* Cr2AlC (R-3m, No. 166): r²SCAN σ_abs/V for a small spherical nanoparticle in water at λ = 400–700 nm 14 μm²/μm³, σ_abs/V for a small spherical nanoparticle in water at λ = 700–1350 nm 4.1 μm²/μm³
* TaPt2Cu2 (C2/m, No. 12): r²SCAN σ_abs/V for a small spherical nanoparticle in water at λ = 400–700 nm 9.9 μm²/μm³, σ_abs/V for a small spherical nanoparticle in water at λ = 700–1350 nm 3.4 μm²/μm³
* YZr11 (P6/mmm): r²SCAN σ_abs/V for a small spherical nanoparticle in water at λ = 400–700 nm 13 μm²/μm³, σ_abs/V for a small spherical nanoparticle in water at λ = 700–1350 nm 4.5 μm²/μm³
* V4GeC2S (P-6m2): r²SCAN σ_abs/V for a small spherical nanoparticle in water at λ = 400–700 nm 17 μm²/μm³, σ_abs/V for a small spherical nanoparticle in water at λ = 700–1350 nm 5.1 μm²/μm³
* Cu2TiTe3 (C2/m): r²SCAN σ_abs/V for a small spherical nanoparticle in water at λ = 400–700 nm 14 μm²/μm³, σ_abs/V for a small spherical nanoparticle in water at λ = 700–1350 nm 3.8 μm²/μm³
* AgInSn (P1, No. 1): r²SCAN σ_abs/V for a small spherical nanoparticle in water at λ = 400–700 nm 9.4 μm²/μm³, σ_abs/V for a small spherical nanoparticle in water at λ = 700–1350 nm 2.5 μm²/μm³
* Y6InGe2Se3 (C2/m): r²SCAN+rVV10 σ_abs/V for a small spherical nanoparticle in water at λ = 400–700 nm 19 μm²/μm³, σ_abs/V for a small spherical nanoparticle in water at λ = 700–1350 nm 8.8 μm²/μm³
* CuNb4Se8 (C2/m, No. 12): r²SCAN+rVV10 σ_abs/V for a small spherical nanoparticle in water at λ = 400–700 nm 7.2 μm²/μm³, σ_abs/V for a small spherical nanoparticle in water at λ = 700–1350 nm 4.1 μm²/μm³
* BaIrPdGa2 (P4/nmm, No. 129): r²SCAN σ_abs/V for a small spherical nanoparticle in water at λ = 400–700 nm 20 μm²/μm³, σ_abs/V for a small spherical nanoparticle in water at λ = 700–1350 nm 6.0 μm²/μm³
* Y4NiPd (C2/c): r²SCAN σ_abs/V for a small spherical nanoparticle in water at λ = 400–700 nm 22 μm²/μm³, σ_abs/V for a small spherical nanoparticle in water at λ = 700–1350 nm 6.8 μm²/μm³
* Tm6Ni2Ga (Immm, No. 71): r²SCAN σ_abs/V for a small spherical nanoparticle in water at λ = 400–700 nm 18 μm²/μm³, σ_abs/V for a small spherical nanoparticle in water at λ = 700–1350 nm 4.9 μm²/μm³
* Y6As5P (C2/m): r²SCAN σ_abs/V for a small spherical nanoparticle in water at λ = 400–700 nm 12 μm²/μm³, σ_abs/V for a small spherical nanoparticle in water at λ = 700–1350 nm 3.8 μm²/μm³
* Y8GeSe4S3 (R-3m): r²SCAN σ_abs/V for a small spherical nanoparticle in water at λ = 400–700 nm 31 μm²/μm³, σ_abs/V for a small spherical nanoparticle in water at λ = 700–1350 nm 13 μm²/μm³
* NbGe2 (I4/mmm, No. 139): r²SCAN σ_abs/V for a small spherical nanoparticle in water at λ = 400–700 nm 8.9 μm²/μm³, σ_abs/V for a small spherical nanoparticle in water at λ = 700–1350 nm 4.3 μm²/μm³
* Fe2PtCu (P4/mmm, No. 123): r²SCAN σ_abs/V for a small spherical nanoparticle in water at λ = 400–700 nm 16 μm²/μm³, σ_abs/V for a small spherical nanoparticle in water at λ = 700–1350 nm 3.8 μm²/μm³
* YCu2 (P6/mmm, No. 191): r²SCAN σ_abs/V for a small spherical nanoparticle in water at λ = 400–700 nm 28 μm²/μm³, σ_abs/V for a small spherical nanoparticle in water at λ = 700–1350 nm 3.1 μm²/μm³